DFT results

## ScTe2 (P-3m1)
r²SCAN+rVV10 results
unit cell volume (Z = 1): 90.66 Å³

## bismuth antimonide (BiSb) (R-3m)
r²SCAN+rVV10 results
unit cell volume (hexagonal axes): 398.3 Å³
number of formula units Z: 6

## RuMg (P4/nmm)
DFT-r2SCAN results
unit cell volume: 66.00 Å³
number of atoms in the cell: 4
volume per atom: 16.50 Å³

## GaInTe3 (Cmc21)
rVV10 results
unit cell volume: 669.6 Å³
number of atoms in the cell: 20